DFT results

When rock-salt KCl (space group Fm-3m) is calculated with LDA, the unit cell volume is 226.7 Å³, the number of formula units Z is 4 and the volume per atom is 28.33 Å³.
We ran r²SCAN on monoclinic Li2MnS4Sn (space group Pc) and found that its conventional cell volume (16 atoms) is 353.8 Å³ and its volume per atom is 22.11 Å³.
When orthorhombic ClLuO (space group Pmmn) is calculated with r²SCAN+rVV10, the volume of the unit cell is 123.7 Å³ and the number of formula units Z is 2.
When TaPtGe (space group Pnma) is calculated with PBEsol, the unit cell volume is 188.4 Å³ and the number of atoms in the cell is 12.
We ran HSE06 on monoclinic Hg2MgSe3 (space group Cm) and found that its unit-cell volume is 340.5 Å³ and its number of atoms in the cell is 12.
We ran r²SCAN on monoclinic CuTe6Zr3 (space group P2_1/m) and found that its unit-cell volume (Z = 2) is 607.6 Å³.
We ran LDA on Ti3AlB (space group Pm-3m) and found that its volume of the unit cell is 73.58 Å³ and its number of formula units Z is 1.
When cubic LiNaS (space group P2_13) is calculated with r²SCAN, the cell volume V (Z = 4) is 245.5 Å³.
We ran PBEsol on orthorhombic BCo2PW2 (space group Pmn2_1) and found that its unit-cell volume (12 atoms) is 131.3 Å³.
We ran r²SCAN on CoCuIn2Sn4 (space group C2/m) and found that its unit-cell volume (32 atoms) is 685.1 Å³ and its volume per atom is 21.41 Å³.
When cubic FeMnTi2 (space group Fm-3m) is calculated with r²SCAN, the volume of the unit cell is 225.3 Å³, the number of atoms in the cell is 16 and the volume per atom is 14.08 Å³.
We ran r²SCAN+SOC on orthorhombic GePd4Si (space group Imma) and found that its cell volume is 360.9 Å³ and its number of formula units Z is 4.
When monoclinic FO2Sb (space group C2/c) is calculated with r²SCAN+D4, the volume of the unit cell is 197.9 Å³ and the number of formula units Z is 4.
We ran rev-vdW-DF2 on MnTi3O8 (space group R-3m) and found that its unit cell volume (hexagonal axes) is 407.6 Å³ and its number of atoms in the cell is 36.
When orthorhombic RbS (space group Immm) is calculated with r²SCAN+rVV10, the cell volume (8 atoms) is 290.9 Å³.
We ran r²SCAN on Y9Ga5S21 (space group P63) and found that its unit cell volume is 1487 Å³ and its number of atoms in the cell is 70.